Crystal	Space group	Functional	Mean imaginary part of the interband dielectric function from 800 to 2500 nm
Nb2PdPt9	P4/mmm	r²SCAN	54
V2Ru3	I4/mmm	r²SCAN	66
Pd12Sn3Bi	P4/mmm	r²SCAN	45
Mg14InSn	P4/mmm	r²SCAN	60
Pd5Pt5Cu2	C2/m	r²SCAN	69
Y5BiTe4	I4/mmm	r2SCAN+rVV10	4.0